DFT results

| crystal | space group | functional | shortest Ag–X distance (X any atom) [Å] |
|---|---|---|---|
| Ag3 Cd1 | C2/m | r2SCAN meta-GGA | 2.908 |